[r2SCAN+rVV10 shifted to the HSE06 gap] Cs6PbBr8 in R-3: refractive index n (λ → ∞) = 1.75, ion-clamped dielectric constant = 3.07, n at 589 nm = 1.79, optical anisotropy Δn in the long-wavelength limit = 0.005, birefringence (λ = 589 nm) = 0.005, Abbe number = 25
[HSE06] Li7Mn5O12 in P2/m, -3% (100) biaxial strain, out-of-plane dimension fixed: density of states N(E) averaged over approximately EF ± 0.4 eV = 0.069 states/eV per atom, spin polarisation near the Fermi level = -100 %, highest spin moment of any atom = 2.241 μB
[r2SCAN] EuCrTeO6 in P-31c, calculated at 300 K: 3rd-order/2nd-order force ratio in percent for thermal displacements with classical statistics = 14, % of heat-carrying phonon scattering from 4ph processes = 3, wave-like tunneling share of κL in percent = 3
[r2SCAN+rVV10] Tl2DyBiS4 in P2/m: CBM effective mass = 0.26 m_e
[GW (G0W0@r2SCAN)] CaBr2·6H2O in P321: calculated direct gap Eg^dir = 7.13 eV, Z(VBM) = 0.82, QP weight at the CBM = 0.87, calculated band gap with SOC = 7.10 eV, calculated direct band gap with SOC = 7.10 eV
[r2SCAN+rVV10] Ba3Pd2As4 in C2/m: barium 5p occupation number per atom = 6.0, barium 5p band centre (filled states only, Fermi level at zero) = -13.33 eV, palladium 4d occupation number per atom = 9.5, palladium 4d band centre (filled states only, Fermi level at zero) = -2.77 eV, arsenic 4s occupation number per atom = 1.7, arsenic 4s band centre (filled states only, Fermi level at zero) = -10.73 eV
[PBEsol] Rb3Br2Cl in Cmcm (remark: without LO-TO splitting): highest-frequency Γ mode without LO–TO splitting = 117 cm^-1
[r2SCAN+rVV10 shifted to the HSE06 gap] YInSe3 in R3m: refractive index n (λ → ∞) = 2.59, ion-clamped dielectric constant = 6.73, n at 589 nm = 2.83, optical anisotropy Δn in the long-wavelength limit = 0.096, birefringence (λ = 589 nm) = 0.184, direct absorption onset at α = 1 μm⁻¹ = 1.71 eV
[HSE06] PdNiCu in I4mm, (110) slab, 7.5 Å thick film (remark: doubtful: it includes the strain energy of another functional's geometry): surface energy σ = 1.06 J m-2
[r2SCAN] Ir4SiP in P4/mmm: EPC constant λ = 0.39, proportion of the total e-ph coupling strength λ carried by the three lowest-lying branches = 30 %, critical temperature for superconductivity = 0.25 K, Tc (anisotropic) = 0.47 K, McMillan Tc = 0.29 K, Tc^AD = 0.30 K
[r2SCAN] TaMo2Cr in P4mm: volume per atom = 15.2 Å3/atom
[r2SCAN] TiNb3N4 in Pm-3m, inner-shell 3d electrons of Nb atoms, reference: niobium, in space group 229: BE relative to EF = 204.27 eV, chemical shift of the core level = 1.97 eV, initial-state shift = 2.22 eV, final-state contribution to the core-level shift = -0.25 eV